formula, theory, shear modulus G [GPa], E [GPa]
half-Heusler PbPtZr, r²SCAN, 59, 153